Computed values

| Formula | Space group | Functional | Unit cell volume (Z = 4) [Å³] |
|---|---|---|---|
| zinc-blende cadmium telluride | F-43m | r²SCAN+D3(BJ)+SOC | 276.8 |